MnP2O7 (P-1) was studied in r2SCAN+U, where its vibrational entropy S_vib at T = 50 K equals 6 J/(mol K), its vibrational entropy S_vib at T = 100 K equals 27 J/(mol K), its vibrational entropy S_vib at T = 200 K equals 81 J/(mol K), its vibrational entropy S_vib at T = 298 K equals 134 J/(mol K), its vibrational entropy S_vib at T = 600 K equals 263 J/(mol K) and its vibrational entropy S_vib at T = 1000 K equals 377 J/(mol K).
AgBa2As (Fm-3m) was studied in r2SCAN+rVV10, where its vibrational entropy S_vib at T = 50 K equals 46.8 J/(mol K), its vibrational entropy S_vib at T = 100 K equals 102.0 J/(mol K), its vibrational entropy S_vib at T = 200 K equals 166.8 J/(mol K), its vibrational entropy S_vib at T = 298 K equals 206.0 J/(mol K), its vibrational entropy S_vib at T = 600 K equals 275.2 J/(mol K) and its vibrational entropy S_vib at T = 1000 K equals 326.0 J/(mol K).
Within r2SCAN+rVV10, Cr2S2IBr (Pmm2) is found to have a vibrational entropy S_vib at T = 50 K of 23.4 J/(mol K), a vibrational entropy S_vib at T = 100 K of 63.0 J/(mol K), a vibrational entropy S_vib at T = 200 K of 134.4 J/(mol K), a vibrational entropy S_vib at T = 298 K of 186.0 J/(mol K), a vibrational entropy S_vib at T = 600 K of 285.6 J/(mol K) and a vibrational entropy S_vib at T = 1000 K of 360.6 J/(mol K).
Ni2BiBP2O10 (P21/m) was studied in r2SCAN+U, where its vibrational entropy S_vib at T = 50 K equals 16 J/(mol K), its vibrational entropy S_vib at T = 100 K equals 62 J/(mol K), its vibrational entropy S_vib at T = 200 K equals 163 J/(mol K), its vibrational entropy S_vib at T = 298 K equals 254 J/(mol K), its vibrational entropy S_vib at T = 600 K equals 467 J/(mol K) and its vibrational entropy S_vib at T = 1000 K equals 651 J/(mol K).
Within r2SCAN+rVV10, Fe2Cs3S4 (Pnma) is found to have a vibrational entropy S_vib at T = 50 K of 66.6 J/(mol K), a vibrational entropy S_vib at T = 100 K of 149.4 J/(mol K), a vibrational entropy S_vib at T = 200 K of 270.0 J/(mol K), a vibrational entropy S_vib at T = 298 K of 351.0 J/(mol K), a vibrational entropy S_vib at T = 600 K of 502.2 J/(mol K) and a vibrational entropy S_vib at T = 1000 K of 616.5 J/(mol K).
Within r2SCAN+rVV10, CaSrTe2 (R-3m) is found to have a vibrational entropy S_vib at T = 50 K of 26.4 J/(mol K), a vibrational entropy S_vib at T = 100 K of 71.2 J/(mol K), a vibrational entropy S_vib at T = 200 K of 132.4 J/(mol K), a vibrational entropy S_vib at T = 298 K of 170.4 J/(mol K), a vibrational entropy S_vib at T = 600 K of 239.2 J/(mol K) and a vibrational entropy S_vib at T = 1000 K of 290.0 J/(mol K).
cubic potassium cobalt trifluoride (KCoF3) was studied in r2SCAN+U, where its vibrational entropy S_vib at T = 50 K equals 11.0 J/(mol K), its vibrational entropy S_vib at T = 100 K equals 42.5 J/(mol K), its vibrational entropy S_vib at T = 200 K equals 100.0 J/(mol K), its vibrational entropy S_vib at T = 298 K equals 142.5 J/(mol K), its vibrational entropy S_vib at T = 600 K equals 224.5 J/(mol K) and its vibrational entropy S_vib at T = 1000 K equals 287.0 J/(mol K). Experimentally, it has a standard entropy of 39.4 cal/(mol K) (298.15 K, calorimetry).
CrMn2CuO6 (P1) was studied in r2SCAN+U, where its vibrational entropy S_vib at T = 50 K equals 5 J/(mol K), its vibrational entropy S_vib at T = 100 K equals 28 J/(mol K), its vibrational entropy S_vib at T = 200 K equals 95 J/(mol K), its vibrational entropy S_vib at T = 298 K equals 161 J/(mol K), its vibrational entropy S_vib at T = 600 K equals 310 J/(mol K) and its vibrational entropy S_vib at T = 1000 K equals 431 J/(mol K).
Within r²SCAN, MnCo4S8 (C2/m) is found to have a vibrational entropy S_vib at T = 50 K of 16 J/(mol K), a vibrational entropy S_vib at T = 100 K of 70 J/(mol K), a vibrational entropy S_vib at T = 200 K of 203 J/(mol K), a vibrational entropy S_vib at T = 298 K of 309 J/(mol K), a vibrational entropy S_vib at T = 600 K of 520 J/(mol K) and a vibrational entropy S_vib at T = 1000 K of 682 J/(mol K).
Mg2SbN (P63/mmc) was studied in r²SCAN, where its vibrational entropy S_vib at T = 50 K equals 15.6 J/(mol K), its vibrational entropy S_vib at T = 100 K equals 36.8 J/(mol K), its vibrational entropy S_vib at T = 200 K equals 75.2 J/(mol K), its vibrational entropy S_vib at T = 298 K equals 105.6 J/(mol K), its vibrational entropy S_vib at T = 600 K equals 168.4 J/(mol K) and its vibrational entropy S_vib at T = 1000 K equals 218.0 J/(mol K).
Within r²SCAN, Sc2OSe2 (C2/m) is found to have a vibrational entropy S_vib at T = 50 K of 11.5 J/(mol K), a vibrational entropy S_vib at T = 100 K of 43.0 J/(mol K), a vibrational entropy S_vib at T = 200 K of 100.5 J/(mol K), a vibrational entropy S_vib at T = 298 K of 142.0 J/(mol K), a vibrational entropy S_vib at T = 600 K of 223.5 J/(mol K) and a vibrational entropy S_vib at T = 1000 K of 286.0 J/(mol K).
Within r²SCAN, MnTlAs3S6 (P31c) is found to have a vibrational entropy S_vib at T = 50 K of 68 J/(mol K), a vibrational entropy S_vib at T = 100 K of 158 J/(mol K), a vibrational entropy S_vib at T = 200 K of 297 J/(mol K), a vibrational entropy S_vib at T = 298 K of 394 J/(mol K), a vibrational entropy S_vib at T = 600 K of 578 J/(mol K) and a vibrational entropy S_vib at T = 1000 K of 716 J/(mol K).
Within r²SCAN, Y2Ti2O5S2 (I4/mmm) is found to have a vibrational entropy S_vib at T = 100 K of 52 J/(mol K), a vibrational entropy S_vib at T = 200 K of 148 J/(mol K), a vibrational entropy S_vib at T = 298 K of 230 J/(mol K), a vibrational entropy S_vib at T = 600 K of 400 J/(mol K) and a vibrational entropy S_vib at T = 1000 K of 535 J/(mol K).
Co(SO4)2 (C2/m) was studied in r2SCAN+U+rVV10, where its vibrational entropy S_vib at T = 50 K equals 18 J/(mol K), its vibrational entropy S_vib at T = 100 K equals 50 J/(mol K), its vibrational entropy S_vib at T = 200 K equals 116 J/(mol K), its vibrational entropy S_vib at T = 298 K equals 176 J/(mol K), its vibrational entropy S_vib at T = 600 K equals 320 J/(mol K) and its vibrational entropy S_vib at T = 1000 K equals 446 J/(mol K).
Within r²SCAN, RbPd2F5 (Imma) is found to have a vibrational entropy S_vib at T = 50 K of 36.0 J/(mol K), a vibrational entropy S_vib at T = 100 K of 91.2 J/(mol K), a vibrational entropy S_vib at T = 200 K of 181.6 J/(mol K), a vibrational entropy S_vib at T = 298 K of 247.2 J/(mol K), a vibrational entropy S_vib at T = 600 K of 376.8 J/(mol K) and a vibrational entropy S_vib at T = 1000 K of 476.8 J/(mol K).
Within r2SCAN+rVV10, GeSiSe3 (C2/m) is found to have a vibrational entropy S_vib at T = 50 K of 27.0 J/(mol K), a vibrational entropy S_vib at T = 100 K of 68.5 J/(mol K), a vibrational entropy S_vib at T = 200 K of 132.0 J/(mol K), a vibrational entropy S_vib at T = 298 K of 176.0 J/(mol K), a vibrational entropy S_vib at T = 600 K of 259.5 J/(mol K) and a vibrational entropy S_vib at T = 1000 K of 322.0 J/(mol K).
Within r²SCAN, monoclinic double perovskite HoSr2SbO6 is found to have a vibrational entropy S_vib at T = 50 K of 17 J/(mol K), a vibrational entropy S_vib at T = 100 K of 65 J/(mol K), a vibrational entropy S_vib at T = 200 K of 158 J/(mol K), a vibrational entropy S_vib at T = 298 K of 232 J/(mol K), a vibrational entropy S_vib at T = 600 K of 386 J/(mol K) and a vibrational entropy S_vib at T = 1000 K of 509 J/(mol K).
C10H10CuN6O6 (P-1) was studied in r2SCAN+rVV10, where its vibrational entropy S_vib at T = 50 K equals 50 J/(mol K), its vibrational entropy S_vib at T = 100 K equals 135 J/(mol K), its vibrational entropy S_vib at T = 200 K equals 284 J/(mol K), its vibrational entropy S_vib at T = 298 K equals 406 J/(mol K), its vibrational entropy S_vib at T = 600 K equals 716 J/(mol K) and its vibrational entropy S_vib at T = 1000 K equals 1026 J/(mol K).
Within r²SCAN, AlGaCu2Se4 (I-4) is found to have a vibrational entropy S_vib at T = 50 K of 35.2 J/(mol K), a vibrational entropy S_vib at T = 100 K of 100.0 J/(mol K), a vibrational entropy S_vib at T = 200 K of 204.8 J/(mol K), a vibrational entropy S_vib at T = 298 K of 276.8 J/(mol K), a vibrational entropy S_vib at T = 600 K of 411.2 J/(mol K) and a vibrational entropy S_vib at T = 1000 K of 512.0 J/(mol K).
Within r²SCAN, SrPdTeO6 (P312) is found to have a vibrational entropy S_vib at T = 50 K of 12.6 J/(mol K), a vibrational entropy S_vib at T = 100 K of 44.1 J/(mol K), a vibrational entropy S_vib at T = 200 K of 109.8 J/(mol K), a vibrational entropy S_vib at T = 298 K of 168.3 J/(mol K), a vibrational entropy S_vib at T = 600 K of 300.6 J/(mol K) and a vibrational entropy S_vib at T = 1000 K of 409.5 J/(mol K).
Within r²SCAN, Mn3Sr2Sb2O2 (I4/mmm) is found to have a vibrational entropy S_vib at T = 50 K of 33.3 J/(mol K), a vibrational entropy S_vib at T = 100 K of 104.4 J/(mol K), a vibrational entropy S_vib at T = 200 K of 221.4 J/(mol K), a vibrational entropy S_vib at T = 298 K of 302.4 J/(mol K), a vibrational entropy S_vib at T = 600 K of 452.7 J/(mol K) and a vibrational entropy S_vib at T = 1000 K of 566.1 J/(mol K).
Within r²SCAN, Ga2Ca2O5 (Ima2) is found to have a vibrational entropy S_vib at T = 50 K of 8.1 J/(mol K), a vibrational entropy S_vib at T = 100 K of 39.6 J/(mol K), a vibrational entropy S_vib at T = 200 K of 114.3 J/(mol K), a vibrational entropy S_vib at T = 298 K of 178.2 J/(mol K), a vibrational entropy S_vib at T = 600 K of 315.0 J/(mol K) and a vibrational entropy S_vib at T = 1000 K of 425.7 J/(mol K).
Within r2SCAN+U, Ba3TiNb2O9 (P-3m1) is found to have a vibrational entropy S_vib at T = 50 K of 21 J/(mol K), a vibrational entropy S_vib at T = 100 K of 81 J/(mol K), a vibrational entropy S_vib at T = 200 K of 214 J/(mol K), a vibrational entropy S_vib at T = 298 K of 327 J/(mol K), a vibrational entropy S_vib at T = 600 K of 562 J/(mol K) and a vibrational entropy S_vib at T = 1000 K of 747 J/(mol K).
Within r²SCAN, VCr2Se4 (C2/m) is found to have a vibrational entropy S_vib at T = 50 K of 16.8 J/(mol K), a vibrational entropy S_vib at T = 100 K of 65.8 J/(mol K), a vibrational entropy S_vib at T = 200 K of 155.4 J/(mol K), a vibrational entropy S_vib at T = 298 K of 218.4 J/(mol K), a vibrational entropy S_vib at T = 600 K of 336.0 J/(mol K) and a vibrational entropy S_vib at T = 1000 K of 424.2 J/(mol K).